Calculations on NiTa3S6 (P6_322, No. 182) with DFT (PBEsol) yield a Drude plasma frequency for carriers of each spin separately of 1.4 eV, a DOS at E_F per spin channel of 0.19 per eV per atom, a spin-resolved e–ph coupling parameter, either spin of 0.37 and a λ_tr (each spin) of 0.41.

With r2SCAN meta-GGA, we obtain for TbPdTl (P-62m, No. 189) a ħω_p,a of 2.7 eV and a plasma energy along the c axis of 4.9 eV.

Calculations on LaIrIn5 (P4/mmm) with r2SCAN meta-GGA yield a plasma frequency of 4.7 eV, an RMS Fermi speed of 0.81 ×10⁶ m/s, a ħω_ln of 11 meV, a root-mean-square phonon energy ħω_2 weighted by electron–phonon coupling of 13 meV, an EPC constant λ × second moment of the phonon energy ⟨ω²⟩ of 45 meV² and a median phonon energy weighted by α²F(ω)/ω of 11 meV.

With r2SCAN meta-GGA, we obtain for LiRh2Si2 (P4/mbm, No. 127) a plasma frequency of 4.3 eV, an RMS Fermi speed of 0.66 ×10⁶ m/s, a total DOS at the Fermi level (both spins) of 0.22 per eV per atom, a dimensionless electron–phonon coupling (EPC) strength λ of 0.38, a transport e-ph coupling strength (λ_tr) of 0.47 and a phonon energy ħω where cumulative λ_tr(ω) reaches λ_tr/2 of 12 meV.

With r2SCAN meta-GGA, we obtain for rock-salt thorium monocarbide a plasma frequency of 3.4 eV, an RMS Fermi speed of 0.47 ×10⁶ m/s, a total DOS at the Fermi level (both spins) of 0.40 per eV per atom, a dimensionless electron–phonon coupling (EPC) strength λ of 0.70, a transport e-ph coupling strength (λ_tr) of 0.73 and a phonon energy ħω where cumulative λ_tr(ω) reaches λ_tr/2 of 28 meV.

Calculations on YAuSn (P63mc) with PBEsol + SOC yield a ħω_p,a of 1.9 eV and a plasma energy along the c axis of 1.2 eV.

With r2SCAN meta-GGA, we obtain for SrPtGe3 (I4mm, No. 107) a plasma frequency of 4.8 eV, an RMS Fermi speed of 0.79 ×10⁶ m/s, a total DOS at the Fermi level (both spins) of 0.29 per eV per atom, a dimensionless electron–phonon coupling (EPC) strength λ of 0.44, a transport e-ph coupling strength (λ_tr) of 0.43 and a phonon energy ħω where cumulative λ_tr(ω) reaches λ_tr/2 of 15 meV.

With r2SCAN meta-GGA, we obtain for CaCu5-type SrPt5 a ħω_p,a of 4.5 eV and a plasma energy along the c axis of 5.5 eV.

Calculations on YRh2Si2 (I4/mmm) with r2SCAN meta-GGA yield a ħω_p,a of 3.7 eV and a plasma energy along the c axis of 5.3 eV.

Calculations on Pd4Au3In (I4/mmm) with r2SCAN meta-GGA yield a plasma frequency of 4.5 eV, an RMS Fermi speed of 0.84 ×10⁶ m/s, a total DOS at the Fermi level (both spins) of 0.18 per eV per atom, a dimensionless electron–phonon coupling (EPC) strength λ of 0.08, a transport e-ph coupling strength (λ_tr) of 0.08 and a phonon energy ħω where cumulative λ_tr(ω) reaches λ_tr/2 of 12 meV.

With r2SCAN meta-GGA, we obtain for Ti2CN (R-3m, No. 166) a plasma frequency of 6.3 eV, an RMS Fermi speed of 0.68 ×10⁶ m/s, a ħω_ln of 43 meV, a root-mean-square phonon energy ħω_2 weighted by electron–phonon coupling of 51 meV, an EPC constant λ × second moment of the phonon energy ⟨ω²⟩ of 1200 meV² and a median phonon energy weighted by α²F(ω)/ω of 41 meV.

Calculations on Nb3AsTe3 (P6_3/m, No. 176) with PBEsol + SOC yield a plasma frequency of 1.7 eV, an RMS Fermi speed of 0.29 ×10⁶ m/s, a total DOS at the Fermi level (both spins) of 0.30 per eV per atom, a dimensionless electron–phonon coupling (EPC) strength λ of 0.22, a transport e-ph coupling strength (λ_tr) of 0.23 and a phonon energy ħω where cumulative λ_tr(ω) reaches λ_tr/2 of 16 meV.

With r2SCAN meta-GGA, we obtain for Sr10Si10O (Immm, No. 71) a plasma frequency of 1.6 eV, an RMS Fermi speed of 0.32 ×10⁶ m/s, a ħω_ln of 8.4 meV, a root-mean-square phonon energy ħω_2 weighted by electron–phonon coupling of 12 meV, an EPC constant λ × second moment of the phonon energy ⟨ω²⟩ of 190 meV² and a median phonon energy weighted by α²F(ω)/ω of 7.0 meV.

Calculations on WMo (Fd-3m, No. 227) with r2SCAN meta-GGA yield a plasma frequency of 7.5 eV, an RMS Fermi speed of 0.89 ×10⁶ m/s, a ħω_ln of 21 meV, a root-mean-square phonon energy ħω_2 weighted by electron–phonon coupling of 23 meV, an EPC constant λ × second moment of the phonon energy ⟨ω²⟩ of 160 meV² and a median phonon energy weighted by α²F(ω)/ω of 21 meV.

Calculations on MgPdPt4Sb (P4/mmm) with r2SCAN meta-GGA yield a plasma frequency of 4.8 eV, an RMS Fermi speed of 0.69 ×10⁶ m/s, a ħω_ln of 11 meV, a root-mean-square phonon energy ħω_2 weighted by electron–phonon coupling of 14 meV, an EPC constant λ × second moment of the phonon energy ⟨ω²⟩ of 37 meV² and a median phonon energy weighted by α²F(ω)/ω of 11 meV.

Calculations on BaSr2Al2Sn2 (Immm) with r2SCAN meta-GGA yield a plasma frequency of 2.2 eV, an RMS Fermi speed of 0.45 ×10⁶ m/s, a ħω_ln of 14 meV, a root-mean-square phonon energy ħω_2 weighted by electron–phonon coupling of 17 meV, an EPC constant λ × second moment of the phonon energy ⟨ω²⟩ of 92 meV² and a median phonon energy weighted by α²F(ω)/ω of 14 meV.

With r2SCAN meta-GGA, we obtain for BaPd (Cmcm, No. 63) a plasma frequency of 1.6 eV, an RMS Fermi speed of 0.46 ×10⁶ m/s, a ħω_ln of 7.3 meV, a root-mean-square phonon energy ħω_2 weighted by electron–phonon coupling of 8.1 meV, an EPC constant λ × second moment of the phonon energy ⟨ω²⟩ of 6.1 meV² and a median phonon energy weighted by α²F(ω)/ω of 7.3 meV.

With PBEsol + SOC, we obtain for Ca2SnGe2 (P4/mbm, No. 127) a ħω_p,a of 4.5 eV and a plasma energy along the c axis of 3.2 eV.

With r2SCAN meta-GGA, we obtain for Zr3Rh2PdZn3 (P-62m, No. 189) a plasma frequency of 3.5 eV, an RMS Fermi speed of 0.34 ×10⁶ m/s, a total DOS at the Fermi level (both spins) of 0.66 per eV per atom, a dimensionless electron–phonon coupling (EPC) strength λ of 0.69, a transport e-ph coupling strength (λ_tr) of 0.70 and a phonon energy ħω where cumulative λ_tr(ω) reaches λ_tr/2 of 14 meV.

With r2SCAN meta-GGA, we obtain for SrZnSi (P6_3/mmc, No. 194) a plasma frequency of 1.7 eV, an RMS Fermi speed of 0.39 ×10⁶ m/s, a total DOS at the Fermi level (both spins) of 0.18 per eV per atom, a dimensionless electron–phonon coupling (EPC) strength λ of 0.17, a transport e-ph coupling strength (λ_tr) of 0.22 and a phonon energy ħω where cumulative λ_tr(ω) reaches λ_tr/2 of 20 meV.

With PBEsol + SOC, we obtain for Y5SbP4 (R-3m, No. 166) a ħω_p,a of 3.0 eV and a plasma energy along the c axis of 1.1 eV.

With r2SCAN meta-GGA, we obtain for TaN (P-62m) a plasma frequency of 3.2 eV, an RMS Fermi speed of 0.75 ×10⁶ m/s, a ħω_ln of 29 meV, a root-mean-square phonon energy ħω_2 weighted by electron–phonon coupling of 43 meV, an EPC constant λ × second moment of the phonon energy ⟨ω²⟩ of 220 meV² and a median phonon energy weighted by α²F(ω)/ω of 24 meV.

Calculations on Ag2Au3 (I4/mmm) with r2SCAN meta-GGA yield a plasma frequency of 8.5 eV, an RMS Fermi speed of 1.36 ×10⁶ m/s, a ħω_ln of 9.3 meV, a root-mean-square phonon energy ħω_2 weighted by electron–phonon coupling of 11 meV, an EPC constant λ × second moment of the phonon energy ⟨ω²⟩ of 24 meV² and a median phonon energy weighted by α²F(ω)/ω of 9.5 meV.

Calculations on Hf5ZnSb3 (P6_3/mcm, No. 193) with r2SCAN meta-GGA yield a ħω_p,a of 2.6 eV and a plasma energy along the c axis of 2.9 eV.

Calculations on CaGaSn (P63/mmc) with r2SCAN meta-GGA yield a plasma frequency of 1.7 eV, an RMS Fermi speed of 0.55 ×10⁶ m/s, a ħω_ln of 12 meV, a root-mean-square phonon energy ħω_2 weighted by electron–phonon coupling of 15 meV, an EPC constant λ × second moment of the phonon energy ⟨ω²⟩ of 23 meV² and a median phonon energy weighted by α²F(ω)/ω of 10 meV.

With r2SCAN meta-GGA, we obtain for YV6Ge6 (P6/mmm, No. 191) a plasma frequency of 2.4 eV, an RMS Fermi speed of 0.35 ×10⁶ m/s, a ħω_ln of 22 meV, a root-mean-square phonon energy ħω_2 weighted by electron–phonon coupling of 26 meV, an EPC constant λ × second moment of the phonon energy ⟨ω²⟩ of 130 meV² and a median phonon energy weighted by α²F(ω)/ω of 24 meV.

Calculations on Sn2Se3 (P-3m1) with PBEsol + SOC yield a plasma frequency of 3.4 eV, an RMS Fermi speed of 0.56 ×10⁶ m/s, a total DOS at the Fermi level (both spins) of 0.35 per eV per atom, a dimensionless electron–phonon coupling (EPC) strength λ of 0.72, a transport e-ph coupling strength (λ_tr) of 0.72 and a phonon energy ħω where cumulative λ_tr(ω) reaches λ_tr/2 of 8.7 meV.

Calculations on Y3Ru4Si12 (Cmce) with DFT (PBEsol) yield a plasma frequency of 1.9 eV, an RMS Fermi speed of 0.31 ×10⁶ m/s, a total DOS at the Fermi level (both spins) of 0.23 per eV per atom, a dimensionless electron–phonon coupling (EPC) strength λ of 0.49, a transport e-ph coupling strength (λ_tr) of 0.49 and a phonon energy ħω where cumulative λ_tr(ω) reaches λ_tr/2 of 22 meV.